palladium ditelluride (PdTe2) (space group P-3m1), [11-20] axis strained by -4.5%, remaining dimensions unchanged by WC => D(E) averaged from about 0.2 eV below to about 0.2 eV above E_F 0.474 states/eV per atom, average Fermi velocity 7.286 10⁵ m/s, strain-induced change in total energy 18.41 meV atom⁻¹, stress along the uniaxial loading direction (positive for tension) -5.736 GPa
AgBaO3 (space group Pm-3m) by DFT-r2SCAN => mean atomic volume 14.0 Å^3/atom
SnNi2Ti2Sb (space group R3m) by r2SCAN+rVV10 => ρ_calc 7.38 g/cc, cohesive energy 4.91 eV per atom, D(E_F) 0.56 per eV per atom
Bi(CO3)F (space group Pnma) by DFT-HSE06 => total (electronic + ionic) dielectric constant 19.4
ZnCs2BrF3 (space group P4mm) by DFT-HSE06 => computed minimum direct energy gap 3.99 eV
Na2HfF6 (space group P-31m) by DFT-r2SCAN => electronic dielectric constant 2.00, lowest optical phonon frequency at Γ 84 cm-1, highest Γ-point phonon frequency including LO–TO splitting 589 cm-1
boron in the (001) face of silicon at −4 percent strain with the iodine chemical potential set to Δμ = −0.35 eV by LDA => surface energy γ 0.574 J/m², average surface stress σ_s -0.0527 N/m, distance to the nearest phase boundary 0.69 eV, segregation energy ΔE_seg 0.197 eV
Li4CaSn4Te7 (space group P-3m1) by DFT-HSE06 => computed minimum direct energy gap 1.03 eV
AuPt (space group R3m) by DFT-r2SCAN => ρ_calc 19.90 g/cc, energy relative to competing phases 27 meV atom⁻¹, cohesive energy 4.52 eV per atom, D(E_F) 0.95 per eV per atom
Ge4Te3I2 (space group P-3m1) by r2SCAN+rVV10 => ρ_calc 5.85 g/cc, energy relative to competing phases 26 meV atom⁻¹, cohesive energy 3.07 eV per atom
SbAsS3 (space group Pnn2) by DFT-HSE06 => computed minimum direct energy gap 2.43 eV
NiFeO5P (space group C2/c) by DFT-r2SCAN => computed band gap E_g 1.14 eV